RuCu3Si8P12 in No. 1 / r2SCAN meta-GGA / volume of the conventional unit cell (24 atoms): 429.1 Å³
Ag2Zn4AlSi in No. 187 / r2SCAN meta-GGA / unit cell volume: 132.1 Å³ / number of atoms in the cell: 8 / volume per atom: 16.51 Å³
CaBi in No. 225 / rev-vdW-DF2 / volume of the unit cell (8 atoms): 270.8 Å³
Ru2CoNi2 in No. 12 / r2SCAN meta-GGA (remark: doubtful) / unit cell volume (Z = 2): 120.7 Å³
orthorhombic Co2Si / r2SCAN+D3 / volume of the unit cell (12 atoms): 123.4 Å³
NaZnSb in No. 129 / r2SCAN meta-GGA / unit cell volume: 145.1 Å³ / number of formula units Z: 2 / volume per atom: 24.18 Å³
ScZrGe in No. 139 / r2SCAN meta-GGA / volume of the conventional unit cell: 246.7 Å³ / number of atoms in the cell: 12
rock-salt YS in Fm-3m / revPBE+D3 / volume of the unit cell (Z = 4): 161.1 Å³ / volume per atom: 20.14 Å³
In2Ga2SbP3 in Cmm2 / PET-OMat-S (machine-learned potential) / volume of the conventional unit cell: 413.0 Å³ / number of formula units Z: 2
PbCd3S4 in No. 8 / DFT (PBEsol) / unit cell volume (Z = 2): 402.5 Å³
Pd5Cd2In2 in I4/mmm / r2SCAN meta-GGA / cell volume V (Z = 2): 304.6 Å³
ScMg2Si2 in P4/mbm / r2SCAN meta-GGA / unit cell volume: 378.2 Å³ / number of formula units Z: 4
BaSrAg2Zn2 in P-3m1 / DFT (PBEsol) / volume of the unit cell: 157.1 Å³ / number of formula units Z: 1
TiGeF6 in R-3 / r2SCAN meta-GGA / volume of the conventional unit cell (hexagonal axes): 2508 Å³ / number of formula units Z: 18 / volume per atom: 17.42 Å³
SnO2 in I-4 / MACE-MPA-0 (machine-learned potential) / cell volume V (24 atoms): 588.1 Å³
Heusler LuNi2Sn in Fm-3m / vdW-DF-cx / cell volume (Z = 4): 254.7 Å³ / volume per atom: 15.92 Å³
PtAs2 in No. 58 / PET-OMat-S (machine-learned potential) / volume of the conventional unit cell (Z = 2): 115.7 Å³ / volume per atom: 19.29 Å³
tetragonal SnF2 / r2SCAN+rVV10 / conventional cell volume: 208.3 Å³ / number of atoms in the cell: 12 / volume per atom: 17.36 Å³
RuNi2Ga3 in No. 123 / MACE-MPA-0 (machine-learned potential) / conventional cell volume: 77.79 Å³ / number of formula units Z: 1
Ba10As3P3 in No. 38 / PET-MAD-S 1.6 (machine-learned potential) / cell volume: 1171 Å³ / number of atoms in the cell: 32 / volume per atom: 36.60 Å³
CaCd4O5 in No. 87 / r2SCAN meta-GGA / volume of the conventional unit cell: 263.0 Å³ / number of atoms in the cell: 20
NaAgCl2 in No. 164 / PET-OMAD-S (machine-learned potential) / unit-cell volume: 252.8 Å³ / number of atoms in the cell: 12
Pb2GeSi in P3m1 / DFT-LDA / unit-cell volume (8 atoms): 221.7 Å³
WCoNi2Si5 in Imm2 / DFT (PBEsol) / cell volume (18 atoms): 240.7 Å³
TiMoRu2 in No. 123 / DFT (PBE) / unit cell volume: 59.32 Å³ / number of atoms in the cell: 4 / volume per atom: 14.83 Å³
NaBi3 in No. 221 / DFT (PBEsol) / conventional cell volume: 116.7 Å³ / number of formula units Z: 1
MgZnO2 in No. 156 / SevenNet-l3i5 (machine-learned potential) / cell volume V (4 atoms): 49.31 Å³ / volume per atom: 12.33 Å³
GeSi3O8 in No. 154 / r2SCAN meta-GGA / unit cell volume: 461.9 Å³ / number of formula units Z: 3
PN2 in No. 205 / r2SCAN meta-GGA / unit cell volume (Z = 4): 105.4 Å³ / volume per atom: 8.780 Å³
GaSH in No. 1 / rev-vdW-DF2 / volume of the unit cell (Z = 2): 115.5 Å³
PrAu2Si2 in No. 139 / r2SCAN meta-GGA / unit-cell volume (10 atoms): 192.0 Å³
Y3Ag2Al in P-3m1 / r2SCAN+SOC / cell volume: 143.1 Å³ / number of atoms in the cell: 6